Simulation summary

With PBEsol, we obtain for Fe3Ni2Pd2 (No. 2) (remark: another spin order may be lower) a magnetic moment of 10.16 μB per formula unit. Calculations on Mg2Y (No. 129) with r²SCAN yield a net moment per formula unit of 0.00 μB.